Calculated properties

Task: estimate the DFT-r2SCAN result for orthorhombic Be1 Te2 Zn1 (space group Pmn2$_1$, No. 31) (remark: signs depend on the cell's orientation).
Answer: second-harmonic generation coefficient d32 26.0 pm/V, second-harmonic generation coefficient d31 -24.0 pm/V and second-harmonic generation coefficient d33 -0.48 pm/V

Q: What does r2SCAN+rVV10 with HSE06 band edges give for a tungsten-site vacancy in hexagonal Mo1 S8 W3 (space group P$\bar{6}$m2, No. 187) (1a (0, 0, 0))?
A: The trap level E$_t$ − E$_v$ (0/-) is 0.37 eV, the trap depth E$_c$ − E$_t$ (0/-) is 0.95 eV, the trap level E$_t$ − E$_v$ (-/2-) is 0.96 eV and the trap depth E$_c$ − E$_t$ (-/2-) is 0.36 eV.

Task: estimate the r2SCAN+rVV10 result for monoclinic Ag1 Ca2 Sc1 Te4 (space group P2/m, No. 10) (remark: has imaginary modes; without LO-TO splitting).
Answer: top zone-centre optical mode 238 cm⁻¹

Task: estimate the r2SCAN+rVV10 result for YInTe2 (space group Pmmn).
Answer: Y 4d orbital occupancy per atom 1.9, In 5s orbital occupancy per atom 1.9, mean energy of the filled indium 5s states measured from the valence band edge -3.78 eV, In 5p orbital occupancy per atom 1.2, Te 5s orbital occupancy per atom 1.7 and mean energy of the filled tellurium 5s states measured from the valence band edge -11.59 eV

Q: What does DFT-r2SCAN give for tetragonal Cu1 Pd9 Zr2 (space group P4/mmm, No. 123)?
A: The unscreened intraband plasma energy is 3.72 eV, the minimum Drude plasma frequency over polarization directions is 1.98 eV, the lowest plasmon energy is 9.01 eV, the percentage of solar radiation absorbed by an opaque slab is 43 %, the light transmittance τ$_v$ of a 10 nm layer is 10 % and the spectral extent of optical hyperbolicity is 0.00 eV.

Task: estimate the a learned potential result for amorphous Si$_{0.58}$Y$_{0.42}$O$_{0.952}$N$_{0.559}$.
Answer: mass density ρ$_m$ 3.918 g cm⁻³, total atom concentration 77.222 atoms/nm³ and average cation CN 5.099

Q: What does MACE-MPA-0 (machine-learned potential) give for ZrTiIr6 (space group R-3m) (2 + 2 superlattice)?
A: The bulk modulus is 291 GPa.

Task: estimate the DFT-PBEsol result for tetragonal Co3 Ni2 Si5 (space group P4/mmm, No. 123).
Answer: average volume per atom 10.6 Å³/atom

Q: What does DFT-HSE06 give for Cs2PtH6 (space group Fm-3m)?
A: The theoretical energy gap is 4.89 eV.

Q: What does r2SCAN+rVV10 give for monoclinic Cl1 Hg2 I1 S1 (space group C2/m, No. 12)?
A: The ΔE$_{hull}$ is 64 meV per atom, the cohesive energy E$_c$ is 1.89 eV/atom, the D$_{calc}$ is 6.64 g cm⁻³ and the heat of formation with spin-orbit effects included is -0.429 eV/atom.

Q: What does DFT-r2SCAN give for monoclinic Cu4 Pd3 Zr2 (space group C2/m, No. 12)?
A: The Zr 4d partial density of states at the Fermi level per eV per Zr atom is 0.71, the Pd 4d partial density of states at the Fermi level per eV per Pd atom is 0.17 and the Cu 3d partial density of states at the Fermi level per eV per Cu atom is 0.069.

Q: What does r2SCAN with HSE06's shift give for amorphous Si$_{0.56}$B$_{0.3}$Zr$_{0.09}$Al$_{0.05}$O$_{1.419}$N$_{0.27}$ (remark: a learned potential made the glass)?
A: The theoretical E$_{Tauc}$ is 4.992 eV and the index of refraction (n) for 633 nm light is 1.628.